## In₂Se₃ [P3̄m1]
the single-layer tool (HSE06, on r2SCAN+rVV10's structure) results
band gap of a free layer in HSE06: 1.11 eV